Task: estimate the r2SCAN result for Ti3Al3C5 (space group P6_3/mmc).
Answer: bulk modulus 213 GPa

Task: estimate the r2SCAN result for BaRhZn2 (space group Cmcm).
Answer: states at the Fermi level per eV per atom of its element (Ba 5d) 0.95, states at the Fermi level per eV per atom of its element (Rh 4d) 0.57 and states at the Fermi level per eV per atom of its element (Zn 3d) 0.014

Q: What does r2SCAN+rVV10 give for KHCl2 (space group R-3m)?
A: The mean electron mass is 0.51 electron masses.

Task: estimate the PET-OMat-S (machine-learned potential) result for kotulskite (palladium monotelluride) (remark: without LO-TO splitting).
Answer: top optical phonon 168 cm⁻¹